{"compound": "monoclinic sodium strontium orthoborate", "space_group": "P21/c", "method": "DFT (r2SCAN)", "mean Na on-site force constant [N/m]": 78, "mean Sr on-site force constant [N/m]": 106, "mean B on-site force constant [N/m]": 631, "mean O on-site force constant [N/m]": 291}
{"compound": "orthorhombic GaRu2Y2", "space_group": "Immm", "method": "DFT (r2SCAN)", "⟨q_Bader⟩(Y) [e]": 1.58, "⟨q_Bader⟩(Ru) [e]": -1.46, "⟨q_Bader⟩(Ga) [e]": -0.26}
{"compound": "trigonal O8Rb3ScTa2", "space_group": "P-3m1", "method": "DFT (r2SCAN)", "hull distance [meV per atom]": 48, "energy of cohesion [eV per atom]": 6.08, "mass density [g/cm^3]": 5.30, "SOC-corrected formation energy [eV per atom]": -2.867}
{"compound": "hexagonal Hf3NiSb2Zr3", "space_group": "P-62m", "method": "DFT (r2SCAN)", "DOS at EF with SOC [per eV per atom]": 0.60}
{"compound": "rhombohedral AgF6Os", "space_group": "R-3", "method": "DFT (r2SCAN)", "me* (DOS) [m₀]": 15, "300 K effective density of conduction-band states NC [cm⁻³]": 1.5e+21, "energy distance to the next-lowest conduction band with the same spin orientation [eV]": 0.01, "effective mass of holes [m₀]": 4.3, "density of states effective mass of holes [m₀]": 5.5, "hole effective density of states (Nv) at 300 K [cm⁻³]": 3.2e+20}
{"compound": "hexagonal AgO2Sc", "space_group": "P63/mmc", "method": "DFT (r2SCAN)", "root-mean-square displacement of silver along the c axis at 298 K [angstrom]": 0.071, "rms displacement of Ag perpendicular to c at 298 K [angstrom]": 0.126, "root-mean-square displacement of scandium along the c axis at 298 K [angstrom]": 0.090, "rms displacement of Sc perpendicular to c at 298 K [angstrom]": 0.066, "root-mean-square displacement of oxygen along the c axis at 298 K [angstrom]": 0.076, "rms displacement of O perpendicular to c at 298 K [angstrom]": 0.080}
{"compound": "NdNi2Si2", "space_group": "I4/mmm", "system": "(101) surface, ending in half a plane of Nd over Ni", "method": "DFT (r2SCAN)", "direction-averaged surface stress (tensile positive) [N/m]": 1.1}
{"compound": "AlAsSb (68.75% Sb)/InGaAs (37.5% In) grown on InP(001)", "method": "HSE06+SOC", "conduction-band edge of In0.375Ga0.625As above that of AlAs0.3125Sb0.6875 [eV]": -0.859, "valence-band edge of AlAs0.3125Sb0.6875 above that of In0.375Ga0.625As [eV]": 0.137, "computed band gap Eg of AlAs0.3125Sb0.6875 [eV]": 1.324, "computed band gap Eg of In0.375Ga0.625As [eV]": 0.602}
{"compound": "hexagonal Au3Rh2Zr3", "space_group": "P-62m", "method": "DFT (r2SCAN)", "real part ε1 of the complex permittivity for 633 nm light": -2.9, "imaginary relative permittivity (2nk) at 633 nm": 17}
{"compound": "SrTiGeO5", "space_group": "C2/c", "method": "DFT (r2SCAN)", "average QTAIM atomic volume of Sr [Å3]": 16.2, "average QTAIM atomic volume of Ti [Å3]": 6.9, "average QTAIM atomic volume of Ge [Å3]": 7.8, "average QTAIM atomic volume of O [Å3]": 14.2}
{"compound": "tetragonal AgHfY2", "space_group": "P4/mmm", "method": "DFT (r2SCAN)", "electric field gradient Vzz at Y [×10²¹ V/m²]": -3.61, "Y-site field-gradient asymmetry parameter": 0.00, "electric field gradient Vzz at Hf [×10²¹ V/m²]": 11.8, "Hf-site field-gradient asymmetry parameter": 0.00, "magnitude of e²qQ/h at the Hf site [MHz]": 959, "highest Hf NQR frequency [MHz]": 205}
{"compound": "Ca3FeN3", "space_group": "P63/m", "system": "at 600 K", "method": "DFT (r2SCAN)", "frequency at which the normalised accumulated lattice thermal conductivity for 100 nm crystallites reaches 50% [cm-1]": 93, "frequency at which the normalised accumulated lattice thermal conductivity for 100 nm crystallites reaches 90% [cm-1]": 209}
{"compound": "rhombohedral B3In2NSb4", "space_group": "R3m", "method": "DFT (r2SCAN)", "mass density [g/cm^3]": 6.148, "mean distance to the closest neighbouring atom [angstrom]": 2.322, "cell parameter a [angstrom]": 3.316, "unit-cell parameter c [angstrom]": 64.94, "first-shell ⟨d⟩ at the B site [angstrom]": 2.063}
{"compound": "C5A3 (C5A3)", "method": "DFT (r2SCAN)", "rigidity modulus [GPa]": 50, "modulus of elasticity [GPa]": 130}
{"compound": "zinc-blende BeTe(110)/tetragonal AgInS2(110), lattice match 2", "method": "hybrid DFT (HSE06)", "remark": "this method missed its lab check", "valence-band edge of BeTe above that of AgInS2 [eV]": 0.38, "conduction-band edge of BeTe above that of AgInS2 [eV]": 1.30}
{"compound": "Rh2GeSi", "space_group": "Pmn21", "method": "DFT (r2SCAN)", "electric field gradient Vzz at Ge [×10²¹ V/m²]": -8.81, "Ge-site field-gradient asymmetry parameter": 0.56, "magnitude of e²qQ/h at the Ge site [MHz]": 41.8, "highest Ge NQR frequency [MHz]": 6.78, "electric field gradient Vzz at Si [×10²¹ V/m²]": -3.24, "Si-site field-gradient asymmetry parameter": 0.36}
{"compound": "NaAcCoO4", "space_group": "P21/m", "method": "r2SCAN+U", "average spin moment per Co atom including induced moments [μB]": 5}
{"compound": "ZrTaRu2", "space_group": "P4/mmm", "system": "99Ru Mössbauer spectrum", "method": "DFT (r2SCAN)", "isomer shift at Ru nuclei with respect to a metallic Ru absorber [mm/s]": -0.04, "ruthenium nuclear quadrupole coupling e²Qq [mm/s]": 0.24, "electric field gradient Vzz at Ru [×10²¹ V/m²]": 3.08, "Ru-site field-gradient asymmetry parameter": 0.40}
{"compound": "tetragonal LiUO2(PO4)·4H2O", "space_group": "P4/n", "method": "r2SCAN shifted to the HSE06 gap+SOC", "long-wavelength refractive index": 1.59, "high-frequency dielectric constant": 2.54, "n at 589 nm": 1.61, "birefringence Δn at long wavelengths": 0.088, "birefringence (λ = 589 nm)": 0.086, "V-number": 50}
{"compound": "orthorhombic InS3Sb", "space_group": "Pnma", "method": "r2SCAN+rVV10", "rigidity modulus [GPa]": 19.3, "modulus of elasticity [GPa]": 49.1, "Poisson ratio": 0.27, "mass density [g/cm^3]": 4.67, "modulus of hydrostatic compression [GPa]": 33.5, "universal anisotropy index (5G_V/GR + KV/KR − 6)": 0.92}
{"compound": "RbCrGeS3", "space_group": "P21/m", "method": "DFT (r2SCAN)", "volume per atom [Å³ per atom]": 23.9}
{"compound": "tetragonal InO6PaRa2", "space_group": "P4/mmm", "system": "K replacing Ra", "method": "r2SCAN, against HSE06's band edges", "energy separation between the deepest defect level and the nearest band edge [eV]": 0.34, "acceptor transition level of the dopant relative to the valence-band maximum [eV]": 0.34}
{"compound": "orthorhombic AlLa3S6", "space_group": "Cmc21", "method": "r2SCAN+rVV10", "energy separation ΔE to the next valence band [eV]": 0.13}
{"compound": "tetragonal CoIrSi2Y", "space_group": "I-4m2", "method": "DFT (r2SCAN)", "λ at the reflectance dip [nm]": 520, "minimum reflectance of the dip [%]": 38}
{"compound": "monoclinic O4SeTe", "space_group": "Cc", "system": "Al replacing Te", "method": "hybrid DFT (HSE06)", "(3-/-) CTL above the VBM [eV]": 2.88, "(3-/-) CTL below the CBM [eV]": 1.31}
{"compound": "orthorhombic Nb6SbSn", "space_group": "Amm2", "method": "DFT (r2SCAN)", "N_4d(EF) of Nb in states/(eV·Nb atom)": 0.62, "N_5s(EF) of Sn in states/(eV·Sn atom)": 0.014, "N_5p(EF) of Sn in states/(eV·Sn atom)": 0.21, "N_5s(EF) of Sb in states/(eV·Sb atom)": 0.015, "N_5p(EF) of Sb in states/(eV·Sb atom)": 0.15}
{"compound": "Ti7TaC8", "space_group": "Fm-3m", "system": "dilute Mg solute", "method": "DFT (r2SCAN)", "remark": "it replaces Ti", "solution energy at the solubility limit [eV]": 2.01, "solute misfit volume [Å³ per solute atom]": 2.2}
{"compound": "rhombohedral Cl9Cs3HgMn2", "space_group": "R-3m", "method": "r2SCAN+U+rVV10", "ΔE to next VB (same spin) [eV]": 0.00}
{"compound": "rhombohedral MgP2Zr", "space_group": "R-3m", "method": "DFT (r2SCAN)", "ρλ product along the least favorable axis [×10⁻¹⁶ Ω m²]": 51.1}
{"compound": "Tl2Au4SbBi", "space_group": "Fmmm", "method": "hybrid DFT (HSE06)", "remark": "doubtful", "N(E) within ~0.2 eV of EF [states/eV per atom]": 0.326}
{"compound": "cubic Fe2ScZr", "space_group": "Fm-3m", "method": "DFT (r2SCAN)", "plasma frequency ωp [eV]": 3.16, "Fermi-surface rms average of vF [×10⁵ m/s]": 2.35, "electrical resistivity times electron MFP [×10⁻¹⁶ Ω m²]": 12.7}
{"compound": "rhombohedral B2K2O6Zr", "space_group": "R-3m", "system": "K antisite on the Zr site", "method": "r2SCAN with HSE06 band edges", "remark": "further charges may be stable", "(3-/2-) CTL above the VBM [eV]": 2.34, "(3-/2-) CTL below the CBM [eV]": 2.96}